Computed values

When Ba₄LiSb₃O₁₂ (space group Im3̄m) is calculated with HSE06, the ion-clamped dielectric constant is 3.89, the refractive index is 1.97, the optical birefringence is 0.000, the sub-bandgap reflectance is 0.107 and the high-frequency polarizability α∞ is 32.7 Å³ per formula unit.
When Cs₂HAsO₄·2H₂O (space group P2₁/c) is calculated with HSE06, the ion-clamped dielectric constant is 2.41, the refractive index is 1.55, the optical birefringence is 0.012, the sub-bandgap reflectance is 0.047 and the high-frequency polarizability α∞ is 15.4 Å³ per formula unit.
We ran PBE+U on perovskite KCoF3 (space group Pm-3m) and found that its ion-clamped dielectric constant is 2.45. When it is measured, the electronic permittivity is 2.25 (cubic perovskite).
When Cu₂MgSnS₄ (copper magnesium tin sulfide) (space group I4̄2m) is calculated with r2SCAN, the ion-clamped dielectric constant is 7.72, the ionic dielectric constant is 2.29, the refractive index is 2.78, the optical birefringence is 0.179, the sub-bandgap reflectance is 0.222 and the high-frequency polarizability α∞ is 27.2 Å³ per formula unit.
We ran HSE06 on NH₆VP₂O₆ (space group Cmc2₁) and found that its ion-clamped dielectric constant is 2.78, its refractive index is 1.67, its optical birefringence is 0.140, its sub-bandgap reflectance is 0.063 and its high-frequency polarizability α∞ is 13.6 Å³ per formula unit.
When ScSnF5 (space group C2/c) is calculated with r2SCAN (remark: has imaginary modes), the ion-clamped dielectric constant is 2.68, the refractive index is 1.64, the optical birefringence is 0.088, the sub-bandgap reflectance is 0.058, the high-frequency polarizability α∞ is 9.65 Å³ per formula unit and the maximum polar LO phonon wavenumber is 614 cm-1.
When BiCuW2O8 (space group P-1) is calculated with HSE06, the ion-clamped dielectric constant is 5.18, the refractive index is 2.27, the optical birefringence is 0.255, the sub-bandgap reflectance is 0.152 and the high-frequency polarizability α∞ is 22.2 Å³ per formula unit.
When kyanite-type Al₂GeO₅ (space group P1̄) is calculated with r2SCAN, the ion-clamped dielectric constant is 3.16, the ionic dielectric constant is 5.46, the refractive index is 1.78, the optical birefringence is 0.010, the sub-bandgap reflectance is 0.078 and the high-frequency polarizability α∞ is 7.74 Å³ per formula unit.